Within HSE06, Fe4PbSr6O10Br4Cl2 in Pmm2, #25 (remark: or more, without spin-orbit coupling) is found to have a HSE06 hole effective mass along the heaviest direction of 50 m₀.